formula; space group; case; functional; result
AlTaO4; I4_1/a; -; PBEsol; "min. optical phonon freq. at Γ (imag. as negative) 166.5 cm-1; relative permittivity εr (electronic contribution, averaged over directions) 5.071; direction-averaged n(0) 2.252; double refraction (ne − no) 0.016"
FeS; P63/mmc; -; HSEsol; min. optical phonon freq. at Γ (imag. as negative) 158.1 cm-1
Mg4CuO5; I4/m; -; MACE-MPA-0 (machine-learned potential); min. optical phonon freq. at Γ (imag. as negative) 185.0 cm-1
LiScCuAl; F-43m; keeping the LiScAuAl lattice; HSE12s; min. optical phonon freq. at Γ (imag. as negative) 166.2 cm-1